r2SCAN run on TiAl3-type Ni3Ta, under biaxial strain of -1.2% in the (001) plane finished: frequency of the lowest Γ-point optical mode (negative values denote imaginary frequencies) = 162.4 cm-1
HISS run on Ni6SiAs (P4/mmm) finished: frequency of the lowest Γ-point optical mode (negative values denote imaginary frequencies) = 119.2 cm-1
MACE-MPA-0 (machine-learned potential) run on Bi3Cd4Na (P4/mmm) finished: frequency of the lowest Γ-point optical mode (negative values denote imaginary frequencies) = 14.58 cm-1
r2SCAN run on CsRbSe (F-43m) finished: frequency of the lowest Γ-point optical mode (negative values denote imaginary frequencies) = 65.45 cm-1, κ_l,avg (300 K) = 1.078 W m⁻¹ K⁻¹, direction-averaged lattice contribution to the thermal conductivity at room temperature with every element isotopically pure = 1.080 W m⁻¹ K⁻¹